DFT results

We ran r2SCAN+rVV10 on a-SnZnInO$_x$ (Sn:Zn:In = 49:26:25) (remark: a learned potential made the glass) and found that its Cahill minimum lattice thermal conductivity at room temperature is 0.93 W m-1 K-1, its high-temperature amorphous limit of thermal conductivity (Cahill–Pohl) is 1.0 W m-1 K-1, its compressional wave velocity is 5.06 km/s and its transverse sound velocity v$_t$ is 2.60 km/s.
We ran r2SCAN+rVV10 on a-Zr$_{0.7}$La$_{0.3}$O$_{1.85}$ (remark: a learned potential made the glass) and found that its Cahill minimum lattice thermal conductivity at room temperature is 0.94 W m-1 K-1, its high-temperature amorphous limit of thermal conductivity (Cahill–Pohl) is 1.1 W m-1 K-1, its compressional wave velocity is 5.44 km/s and its transverse sound velocity v$_t$ is 2.77 km/s.
We ran r2SCAN+rVV10 on amorphous Al78Si22 oxide (remark: a learned potential made the glass) and found that its Cahill minimum lattice thermal conductivity at room temperature is 1.4 W m-1 K-1, its high-temperature amorphous limit of thermal conductivity (Cahill–Pohl) is 1.7 W m-1 K-1, its compressional wave velocity is 7.51 km/s and its transverse sound velocity v$_t$ is 4.08 km/s.
When amorphous Ge28Se49S23 is calculated with r2SCAN+rVV10 (remark: a learned potential made the glass; its conductivities tend to be high), the Cahill minimum lattice thermal conductivity at room temperature is 0.26 W m-1 K-1, the high-temperature amorphous limit of thermal conductivity (Cahill–Pohl) is 0.26 W m-1 K-1, the compressional wave velocity is 2.20 km/s and the transverse sound velocity v$_t$ is 1.21 km/s.
When a-Si-B-C (18 at.% B and 5 at.% C, balance Si, 2.479 g/cc) is calculated with r2SCAN+rVV10 (remark: a learned potential made the glass), the Cahill minimum lattice thermal conductivity at room temperature is 1.2 W m-1 K-1, the high-temperature amorphous limit of thermal conductivity (Cahill–Pohl) is 1.5 W m-1 K-1, the compressional wave velocity is 8.24 km/s and the transverse sound velocity v$_t$ is 4.67 km/s.
When amorphous Ge18In16Se37S29 is calculated with r2SCAN+rVV10 (remark: a learned potential made the glass; its conductivities tend to be high), the Cahill minimum lattice thermal conductivity at room temperature is 0.33 W m-1 K-1, the high-temperature amorphous limit of thermal conductivity (Cahill–Pohl) is 0.33 W m-1 K-1, the compressional wave velocity is 2.62 km/s and the transverse sound velocity v$_t$ is 1.45 km/s.
We ran r2SCAN+rVV10 on amorphous Si95Mg5 oxynitride with 13% N (remark: a learned potential made the glass; the cells have voids) and found that its Cahill minimum lattice thermal conductivity at room temperature is 1.2 W m-1 K-1, its high-temperature amorphous limit of thermal conductivity (Cahill–Pohl) is 1.4 W m-1 K-1, its compressional wave velocity is 6.66 km/s and its transverse sound velocity v$_t$ is 3.92 km/s.
We ran r2SCAN+rVV10 on a-Se$_{0.85}$Te$_{0.1}$Ge$_{0.05}$ (remark: a learned potential made the glass; its conductivities tend to be high) and found that its Cahill minimum lattice thermal conductivity at room temperature is 0.23 W m-1 K-1, its high-temperature amorphous limit of thermal conductivity (Cahill–Pohl) is 0.23 W m-1 K-1, its compressional wave velocity is 2.00 km/s and its transverse sound velocity v$_t$ is 1.05 km/s.
When amorphous Ge13P10S40Te37 is calculated with r2SCAN+rVV10 (remark: a learned potential made the glass; the alloy has partly unmixed; its conductivities tend to be high), the Cahill minimum lattice thermal conductivity at room temperature is 0.29 W m-1 K-1, the high-temperature amorphous limit of thermal conductivity (Cahill–Pohl) is 0.29 W m-1 K-1, the compressional wave velocity is 2.43 km/s and the transverse sound velocity v$_t$ is 1.34 km/s.
We ran r2SCAN+rVV10 on amorphous carbon-hydrogen (95 at.% C and 5 at.% H, 3.084 g/cc) (remark: a learned potential made the glass; the glass is under strong stress) and found that its Cahill minimum lattice thermal conductivity at room temperature is 1.9 W m-1 K-1, its high-temperature amorphous limit of thermal conductivity (Cahill–Pohl) is 5.9 W m-1 K-1, its compressional wave velocity is 15.7 km/s and its transverse sound velocity v$_t$ is 9.93 km/s.
When a-SiC (atomic ratio Si:C = 10:90, 2.062 g/cc) is calculated with r2SCAN+rVV10 (remark: a learned potential made the glass), the Cahill minimum lattice thermal conductivity at room temperature is 1.6 W m-1 K-1, the high-temperature amorphous limit of thermal conductivity (Cahill–Pohl) is 2.6 W m-1 K-1, the compressional wave velocity is 10.7 km/s and the transverse sound velocity v$_t$ is 6.21 km/s.
When amorphous aluminum silicon oxynitride (Al$_{0.5}$Si$_{0.5}$O$_{1.572}$N$_{0.118}$) is calculated with r2SCAN+rVV10 (remark: a learned potential made the glass), the Cahill minimum lattice thermal conductivity at room temperature is 1.3 W m-1 K-1, the high-temperature amorphous limit of thermal conductivity (Cahill–Pohl) is 1.6 W m-1 K-1, the compressional wave velocity is 7.13 km/s and the transverse sound velocity v$_t$ is 4.06 km/s.
We ran r2SCAN+rVV10 on a-Zr$_{0.77}$Ge$_{0.05}$Te$_{0.18}$O$_x$ (remark: a learned potential made the glass) and found that its Cahill minimum lattice thermal conductivity at room temperature is 0.93 W m-1 K-1, its high-temperature amorphous limit of thermal conductivity (Cahill–Pohl) is 1.0 W m-1 K-1, its compressional wave velocity is 5.04 km/s and its transverse sound velocity v$_t$ is 2.71 km/s.